- AsCFeLi₂O₇ (space group P2₁/m, no. 11): r2SCAN+U net magnetic moment 0.00 μB/formula unit
- As₃Br₂NS₄ (space group Cm, no. 8): r2SCAN+D4 net moment per formula unit 0.00 μB
- CsF₆MnTi (space group Imma, no. 74): r²SCAN (remark: another spin order may be lower) total spin moment 4.00 μB/formula unit
- CsRb2LuF6 (space group Pc): r²SCAN M_tot 0.00 μB per formula unit
- Ba₃ClInSe₄ (space group I4/mcm, no. 140): r2SCAN+rVV10 net moment 0.00 μB/formula unit
- TiHg (space group P4/nmm): r²SCAN magnetic moment 0.00 μB/formula unit
- potassium ferrate(V) (K₃FeO₄) (space group I4̄2m, no. 121): GGA-PBE magnetic moment 0.00 μB/formula unit
- Mg2GaSbN4 (space group Pmn21): r²SCAN M_tot 0.00 μB per formula unit
- CoFeMn (space group Fmm2, no. 42): GGA-PBEsol (remark: doubtful; another spin order may be lower) M_tot 5.14 μB per formula unit
- FeNaO₄V (space group Cmcm, no. 63): PBE+U net moment m per formula unit 0.00 μB
- cesium tetrafluoroborate (CsBF₄) (space group I4₁/amd, no. 141): r²SCAN magnetic moment 0.00 μB/formula unit
- Li₂O₆OsTa (space group R3, no. 146): GGA-PBE (remark: other calculations of this phase find no net moment) magnetic moment 2.69 μB per formula unit
- NiAs2O6 (space group P-31m): HSE magnetic moment 0.00 μB per formula unit
- cadmium sulfate (CdSO₄) (space group I4₁/a, no. 88): r²SCAN magnetic moment 0.00 μB per formula unit
- lutetium oxycarbonate (Lu₂O₂(CO₃)) (space group C2/c, no. 15): r²SCAN magnetic moment 0.00 μB/formula unit
- Hf₅O₂ (space group C2/c, no. 15): r2SCAN+rVV10 magnetic moment 0.00 μB per formula unit
- FeGaO₆Ru (space group P3̄1c, no. 163): r2SCAN+U total spin moment per formula unit 3.00 μB
- BaLaMgO₆Ru (space group R3, no. 146): r²SCAN net moment per formula unit 0.00 μB
- Br₆Cs₂NaTi (space group Fm3̄m, no. 225): GGA-PBEsol (remark: other calculations of this phase find no net moment) net magnetic moment 1.0 μB per formula unit
- HfVAs (space group I4/mmm): r²SCAN magnetic moment per formula unit 0.00 μB
- orthorhombic barium bromide: r2SCAN+rVV10 total spin moment 0.00 μB per formula unit
- Dy2MgS4 (space group C2/m): r²SCAN (remark: 4f moments left out) total magnetic moment 0.00 μB per formula unit
- Na6Li2Ni5O10 (space group Cm): PBE+U (remark: another spin order may be lower) magnetic moment per formula unit 2.00 μB
- Al₄B₂Mo₃ (space group P2/c, no. 13): r²SCAN (remark: the magnetic order is undecided) net moment m per formula unit 0.1 μB
- double perovskite InO₆SbSr₂: r²SCAN net magnetic moment 0.00 μB per formula unit
- Co₆NiRu (space group Pmm2, no. 25): r²SCAN (remark: another spin order may be lower) total magnetic moment 11.80 μB/formula unit
- O₂Sc₆TaV (space group Fm3̄m, no. 225): HSE12s (remark: another spin order may be lower) magnetic moment 2.24 μB per formula unit
- Cl₉Cu₂NiRb₃ (space group P3̄m1, no. 164): r2SCAN+U magnetic moment 0.00 μB/formula unit
- B₈Ce₁₅N₂₅ (space group R3̄c, no. 167): PBE+D3 total magnetic moment 0.82 μB per formula unit
- IRhTe (space group P3m1, no. 156): vdW-DF-cx total magnetic moment per formula unit 0.00 μB
- F₈MnSb (space group Cmcm, no. 63): r2SCAN+U+rVV10 magnetic moment per formula unit 0.00 μB
- perovskite potassium tantalate: r2SCAN+rVV10 total spin moment per formula unit 0.00 μB